First-principles data

With r2SCAN, we obtain for BeCa2Si3 (P3m1) a net magnetic moment of 0.00 μB/formula unit.

Calculations on K2Ni(CO3)2·4H2O (P21/c) with r2SCAN+U+rVV10 yield a total magnetic moment of 2.00 μB/formula unit.

Calculations on Cu2HgSiSe2S2 (C2) with r2SCAN yield a total magnetic moment per formula unit of 0.00 μB.

Calculations on VMnB2 (Amm2) with r2SCAN yield a magnetic moment of 2.10 μB per formula unit.

With r2SCAN, we obtain for FeGdNi4 (Cmmm) a net magnetic moment of 2.73 μB/formula unit.

With PBE, we obtain for MnP-type palladium monosilicide a total spin moment of 0.00 μB per formula unit.

Calculations on Na4Pu3ScSe8 (R-3m) with r2SCAN+rVV10 yield a total magnetic moment of 15.00 μB/formula unit.

With PBEsol, we obtain for CHfSiV (R3m) a magnetic moment per formula unit of 0.37 μB.